DFT results

According to r2SCAN+rVV10, orthorhombic Sr₂GaSnTe₅ [#36] has an energy above the convex hull of 38 meV per atom, a cohesive energy per atom of 3.59 eV per atom, a Fermi-level density of states of 0.36 per eV per atom, an unrenormalized Sommerfeld coefficient γ0 of 7.74 mJ/(mol K²), a ρ of 5.64 g/cm³ and an energy of formation including the spin-orbit interaction of -1.042 eV per atom. At the r2SCAN level, SmRh2 [Fd-3m] shows an energy above the convex hull of 0.0 meV per atom, a Fermi-level density of states of 0.43 per eV per atom, an unrenormalized Sommerfeld coefficient γ0 of 3.06 mJ/(mol K²) and a ρ of 10.98 g/cm³. At the r2SCAN level, rhombohedral Ni₂IrSn₄ [#166] shows an energy above the convex hull of 56 meV per atom, a cohesive energy per atom of 4.40 eV per atom, a Fermi-level density of states of 0.37 per eV per atom, an unrenormalized Sommerfeld coefficient γ0 of 6.09 mJ/(mol K²), a ρ of 9.82 g/cm³ and an energy of formation including the spin-orbit interaction of -0.184 eV per atom. At the r2SCAN level, trigonal LaScIr₂Ga₂ [#164] shows an energy above the convex hull of 48 meV per atom, a cohesive energy per atom of 5.53 eV per atom, a Fermi-level density of states of 0.74 per eV per atom, an unrenormalized Sommerfeld coefficient γ0 of 10.38 mJ/(mol K²), a ρ of 10.01 g/cm³ and an energy of formation including the spin-orbit interaction of -0.873 eV per atom.